Formula; Symmetry; Functional; Electron Frohlich coupling; Electron polaron binding [meV]; Hole Frohlich coupling; Hole polaron binding [meV]; Mean longitudinal polar phonon [meV]
Ca2HfTiO6; P21/c; r2SCAN; 2.78; 234; 3.29; 280; 81